Calculated properties

r²SCAN predicts that PuRh2Si2(001) (I4/mmm) (terminated by Pu over Si and, on the other side, terminated by Si over 2 Rh) has an average surface energy of 1.65 J m-2 and a mean direction-averaged surface stress (tensile positive) of 0.5 N/m. r²SCAN predicts that Pd5SbAs(100) (P4/mmm) (terminated by Pd3As over Pd2Sb and, on the other side, terminated by Pd2Sb over Pd3As) has an average surface energy of 1.04 J m-2 and a mean direction-averaged surface stress (tensile positive) of 0.8 N/m. r²SCAN predicts that the (100) surface of Y2MoCrSi2C (Cm) (ending in Si over Cr and, on the other side, ending in Y over C) has an average surface energy of 1.98 J m-2 and a mean direction-averaged surface stress (tensile positive) of 0.5 N/m. r²SCAN gives NbNi4Rh(111) (F-43m) (terminated by Rh over Ni and, on the other side, terminated by 3 Ni over Nb) an average surface energy of 2.60 J m-2 and a mean direction-averaged surface stress (tensile positive) of 1.8 N/m. r²SCAN predicts that NiSi3P4(001) (I-42m) (terminated by a half layer of NiSi over 2 P) has an average surface energy of 1.08 J m-2, a lowest empty surface level below the bottom of the conduction band of 0.32 eV and a mean direction-averaged surface stress (tensile positive) of 1.8 N/m. r²SCAN predicts that Sr3Ag2(01-12) (R-3) (terminated by Ag over Sr and, on the other side, terminated by Sr over SrAg) has an average surface energy of 0.53 J m-2 and a mean direction-averaged surface stress (tensile positive) of 0.3 N/m. r²SCAN gives tetragonal SrHfO3(110) (I4/mcm) (terminated by Sr2O2 over O and, on the other side, terminated by O over Hf2O2) an average surface energy of 1.29 J m-2, an E − E_VBM of occupied surface states of 0.78 eV and a mean direction-averaged surface stress (tensile positive) of 1.2 N/m. r²SCAN gives the (110) surface of EuAl3(BO3)4 (C2) (ending in O over O and Al and, on the other side, ending in O over O, B and EuO) an average surface energy of 0.94 J m-2 and a mean direction-averaged surface stress (tensile positive) of 2.9 N/m.